First-principles data

According to r2SCAN meta-GGA, orthorhombic Y₂ScPtAu₂In₃ (Amm2, No. 38) has a DOS at EF of 0.44 per eV per atom.
At the r2SCAN meta-GGA level, Y2Ru3Ge5 (Ibam) shows a σ_abs/V for a small spherical nanoparticle in water at λ = 400–700 nm of 10 μm²/μm³ and a σ_abs/V for a small spherical nanoparticle in water at λ = 700–1350 nm of 5.0 μm²/μm³.
According to r²SCAN+rVV10, monoclinic TlHgCdCl₅ (C2/c, No. 15) has a centroid of the occupied Cd 4d PDOS (E_VBM = 0) of -6.82 eV, a Cl 3p orbital occupancy per atom of 5.6 and a centroid of the occupied Cl 3p PDOS (E_VBM = 0) of -1.65 eV.
At the r2SCAN meta-GGA level, orthorhombic YNiAl₄ (Pmma, No. 51) shows an Y 4d contribution to N(EF) in states per eV per Y atom of 0.99, a Ni 3d contribution to N(EF) in states per eV per Ni atom of 0.44 and an Al 3p contribution to N(EF) in states per eV per Al atom of 0.22.
According to r²SCAN+U+rVV10, monoclinic Tl₂Fe(CO₃)₂ (C2/m, No. 12) has a CBM effective mass of 0.84 mₑ.
According to r2SCAN meta-GGA, V2WIr3 (P4/mmm) has a bulk modulus B of 315 GPa.
At the r²SCAN+rVV10 level, monoclinic Mg₃In₂F₈ (C2/m, No. 12) shows a cell volume per atom of 16.2 Å^3/atom.
At the r2SCAN meta-GGA level, a cubic RhBe(2 1 0) slab (Pm-3m, No. 221) shows a WF of 4.56 eV.